Calculated properties

tetragonal Zn3Pt4Ta (P4/mmm) | r²SCAN | imaginary part of the interband dielectric function at 3 eV: 13 | imaginary part of the interband dielectric function at 5 eV: 8.1
monoclinic Cu11YSi (C2/m) | r²SCAN | imaginary part of the interband dielectric function at 3 eV: 11 | imaginary part of the interband dielectric function at 5 eV: 5.2
Er10Ru10C19 (Cm) | r²SCAN | imaginary part of the interband dielectric function at 3 eV: 15 | imaginary part of the interband dielectric function at 5 eV: 8.6
tetragonal Bi2BaRb2O7 (I4/mmm) | r²SCAN | imaginary part of the interband dielectric function at 0.5 eV: 3.1 | imaginary part of the interband dielectric function at 0.75 eV: 4.0 | imaginary part of the interband dielectric function at 1 eV: 3.0 | imaginary part of the interband dielectric function at 1.25 eV: 2.0 | imaginary part of the interband dielectric function at 1.5 eV: 1.4 | imaginary part of the interband dielectric function at 2 eV: 1.2